Simulation summary

r²SCAN predicts that the (11-20) surface of SrGe7P12 in R-3 (ending in half a plane of SrGe over P) has a surface formation energy of 0.74 J/m2.